DFT results

[r2SCAN meta-GGA] ordered Mn5Ge1.5Si1.5 in P-62m: calculated density = 6.65 g cm⁻³, energy relative to competing phases = 13 meV/atom, cohesive energy Ec = 3.89 eV/atom, total density of states (TDOS) at EF = 0.37 per eV per atom
[strained cells' stresses (r2SCAN)] Bi3LaBa3 in R3c, temperature: 900, bands: hse06, carriers: holes, doping: 19: longitudinal modulus CL as entered in AMSET = 55 GPa
[r2SCAN meta-GGA] Fe2Pd3Au in P4/mmm, (001) surface, ending in Au over Pd: E_vac − EF = 5.2 eV
[r2SCAN meta-GGA] SrPdCuP2 in I-4m2: bulk modulus B = 103 GPa